formula  space group  theory  remark  result
Sr4PdGa  C2/c  r2SCAN  -  magnetic moment 0.52 μB/formula unit
MnSnSe3  R3  PBE  another spin order may be lower  total magnetic moment 3.45 μB/formula unit
Ti3O5(OH)2  Cm  HSE06  -  magnetic moment 0.00 μB per formula unit
Ni5Be4Zn  R-3m  r2SCAN  the magnetic order is undecided  net moment 0.47 μB/formula unit
Mn2CoAl  F-43m  N12  doubtful  net magnetic moment 2.01 μB per formula unit
Bi2Te  P-3m1  r2SCAN+D4  -  net magnetic moment 0.00 μB per formula unit
Fe4PdPtB4  P4/m  revTPSS  another spin order may be lower  total spin moment 8.85 μB per formula unit
HfSnO4  Cmmm  r2SCAN  -  net magnetic moment per formula unit 0.00 μB
USbTe  P4/nmm  PBEsol+SOC  -  magnetic moment 2.08 μB per formula unit
MnSn2  I4/mcm  PBEsol  other calculations of this phase find no net moment  magnetic moment 2.01 μB/formula unit
Cu2HfBr6  R-3  r2SCAN+rVV10  -  net moment 0.00 μB/formula unit
EuMgZnN2  P3m1  r2SCAN  -  net magnetic moment 7.0 μB per formula unit